DFT results

revTPSS gives Al2In4PSb5 (P3m1, No. 156) an E_form of -0.02 eV atom⁻¹. hybrid DFT (HSE06) gives CrCuRbCl6 (C2, No. 5) a maximum magnitude of the atomic-sphere moment μ(Cr) of 2.73 μB and a maximum magnitude of the atomic-sphere moment μ(Cu) of 0.68 μB. SevenNet-0 (machine-learned potential) gives AgYScAl (F-43m) a bulk modulus B_0 of 65 GPa. DFT (r2SCAN) gives Pt4Bi4O13 (F-43m, No. 216) a shear modulus of elasticity of 67 GPa and a modulus of elasticity of 178 GPa. DFT (LDA) predicts that AlNaSe2 (R3m, No. 160) has a hole effective mass m_h* harmonically averaged over directions of 0.539 mₑ. r2SCAN+rVV10 predicts that fcc platinum(111) on an orthorhombic YCuS2(100) substrate has a shortest film–substrate distance of 2.26 Å and a potential step due to the interface dipole of 1.22 eV. r2SCAN+SOC predicts that electron carriers in Ca8SrSb6 (R-3, No. 148) has a (PF/τ)_max (300 K) of 15 ×10¹⁰ W/(m K² s), a (PF/τ)_max (600 K) of 28 ×10¹⁰ W/(m K² s) and a (PF/τ)_max (900 K) of 37 ×10¹⁰ W/(m K² s). DFT (r2SCAN) gives Al5Ag3La2 (P-4m2, No. 115) a nearest-neighbour Ag–Al distance of 2.52 Å, an Al–Al nearest-neighbor distance of 2.67 Å, an Ag–Ag nearest-neighbor distance of 2.70 Å and a nearest-neighbour La–Al distance of 3.31 Å. DFT (r2SCAN) predicts that the (100) surface of ordered In0.5Ga0.5AlO3 (C2/c, No. 15) has a surface energy per unit area of 0.62 J m⁻². DFT (r2SCAN) gives the (01-15) surface of Ga6LiSi (R-3m, No. 166) a surface energy per unit area of 0.96 J m⁻². r2SCAN with HSE06 band edges gives substitutional N on the O site in dysprosium oxide (Dy2O3) (P-3m1, No. 164) (site 1a at 0 0 0) a number of unpaired electrons in the +2 charge state of 1, a number of unpaired electrons in the +1 charge state of 0.00, a number of unpaired electrons in the 0 charge state of 1 and a number of unpaired electrons in the -1 charge state of 0.00. r2SCAN+rVV10 gives cubic indium oxide (100) on a cubic barium sulfide (100) substrate a shortest film–substrate distance of 2.45 Å. r2SCAN+SOC predicts that AlCo2Fe2 (R-3m, No. 166) has a local orbital moment on Co for spin quantisation along the c axis of 0.056 μB and an orbital moment of Co for a-axis magnetisation of 0.057 μB. r2SCAN+U predicts that pseudobrookite cobalt dititanate has a shear modulus of elasticity of 70 GPa and a modulus of elasticity of 188 GPa. DFT (r2SCAN) predicts that Np2SrS5 (P21/c, No. 14) has an E_form of -2.05 eV atom⁻¹. PET-OMAD-S (machine-learned potential) gives ZnCs2Cl2Br2 (I4/mmm, No. 139) a V/N of 31.9 Å^3/atom. r2SCAN+rVV10 gives ErCsS2 (R-3m, No. 166) (at 600 K) a 100 × F_cubic/F_harmonic at classical thermal displacements of 28, a percent of heat-carrying phonon scattering due to four-phonon processes of 21 and a 100 × κ_C/(κ_P + κ_C) of 5. DFT (r2SCAN) gives WSi2N4 (P63/mmc, No. 194) an E_form of -1.11 eV atom⁻¹. r2SCAN+SOC gives ordered In0.25Al0.75BO3 (R32, No. 155) a SOC-induced valence-band spin splitting of 0.00 meV and a magnitude of the conduction-band spin splitting of 0.00 meV. r2SCAN+U shifted to the HSE06 gap predicts that CrV3Sb2(PO4)6 (P1) has a photon energy at which the direct absorption coefficient reaches 1 μm⁻¹ of 3.20 eV, a theoretical energy difference ΔE (absorption onset minus band gap) of 0.17 eV, a photon energy at which the direct absorption coefficient reaches 10 μm⁻¹ of 5.34 eV, an α_dir(589 nm) of 0.00 per μm and an ideal solar conversion efficiency of a 0.5 micron thick PV cell without phonon-assisted absorption of 1.4 %. r2SCAN+rVV10 gives PdBi3 (Im-3) an unscreened intraband plasma energy of 3.61 eV, a lowest plasmon energy ħω_pl of 13.06 eV, a plasmonic FOM (−Re ε/Im ε) at 633 nm of 0.45, a solar absorptance α_s (opaque) of 35 %, a T_lum (film thickness 10 nm) of 23 % and a mean imaginary part of the interband dielectric function from 800 to 2500 nm of 52. DFT-PBEsol gives ordered Cd0.5Mg0.5S0.75Te0.25 (R3m, No. 160) a G_H of 16.29 GPa, a Young's modulus (Voigt–Reuss–Hill average) of 44.24 GPa, a single-crystal elastic constant C11 of 79.53 GPa, a single-crystal elastic constant C12 of 40.61 GPa and a single-crystal elastic constant C13 of 35.40 GPa. hybrid DFT (HSE06) predicts that AgBSe2 (C2/c, No. 15) has a theoretical direct band gap of 2.16 eV and a theoretical band-gap energy (incl. SOC) of 1.72 eV. r2SCAN with HSE06 band edges predicts that substitutional Se on the Br site in MgLi2Br4 (Cmmm, No. 65) (site 4j at 0 0.26 0.5, in the growth that favours it most) has a defect formation energy ΔH_D,q (q = +3, E_F = E_V) of -1.53 eV, a defect formation energy ΔH_D,q (q = +2, E_F = E_V) of -0.51 eV, a defect formation energy ΔH_D,q (q = +1, E_F = E_V) of 0.14 eV, a defect formation energy ΔH_D,q (q = 0, E_F = E_V) of 1.52 eV and a defect formation energy ΔH_D,q (q = -1, E_F = E_V) of 3.50 eV. optB88-vdW gives Pt2PdGe (Fmmm) (remark: doubtful: the average over energy may be far from the value at the Fermi level itself, and can even change the other way) a mean density of states in a window of roughly ±0.2 eV centred on E_F of 0.207 states/eV per atom. hybrid DFT (HSE06) gives Sn5Si4C (Imm2, No. 44) (remark: doubtful: it includes the strain energy of another functional's geometry) an E_form of 0.49 eV atom⁻¹. DFT (r2SCAN) gives YSc3Zn8 (P3m1) an interband contribution to ε_2 at 0.5 eV of 96, an interband contribution to ε_2 at 0.75 eV of 53, an interband contribution to ε_2 at 1 eV of 34, an interband contribution to ε_2 at 1.25 eV of 36, an interband contribution to ε_2 at 1.5 eV of 24 and an interband contribution to ε_2 at 2 eV of 14. PBEsol+D3(BJ) predicts that ordered SrZn2Al0.5Ga0.5Ge (Amm2, No. 38) has a V/N of 18.9 Å^3/atom. hybrid DFT (HSE06) predicts that UInMgCl6 (P-31c, No. 163) has a theoretical direct band gap of 3.07 eV. r2SCAN+U gives Al8CoZn3O16 (P-4m2, No. 115) an electric field gradient V_zz at Co of -0.114 ×10²¹ V/m², an EFG asymmetry (Co) of 0.00, an absolute value of the nuclear quadrupole coupling constant of cobalt of 1.16 MHz and a highest nuclear quadrupole resonance frequency of cobalt of 0.248 MHz. r2SCAN with HSE06 band edges gives dinickel silicide/AlGaAs2(001) (remark: this method failed a lab check: a barrier's change between two contacts on one III–V crystal; this method failed a lab check: a barrier's change between two nitrides or other such compounds on Si or Ge) an electron barrier height of 1.00 eV and a hole barrier height of 0.734 eV. hybrid DFT (HSE06) gives an O interstitial in amorphous Hf18.18Si18.18N18.18O45.45 (at.%) (mean over sites) (remark: this method failed its lab check in oxides; a learned potential made the glass) a (+/0) charge transition level above the VBM of 0.83 eV, a donor ionization energy (+/0) of 3.56 eV, an acceptor ionization energy (0/−) of 2.00 eV, a (0/−) charge transition level below the CBM of 2.39 eV, a (−/2−) charge transition level above the VBM of 1.27 eV and a (−/2−) charge transition level below the CBM of 3.11 eV.